Calculated properties

formula  symmetry  system  method  lowest optical phonon at the zone centre (negative if imaginary) [cm⁻¹]  mean electronic relative permittivity  long-wavelength refractive index (mean over directions)
RbMgH2F  P4/mmm, tetragonal  uniaxially strained by +2.25% along [110], zero transverse strain  GGA-PBEsol  142.4  3.112  1.764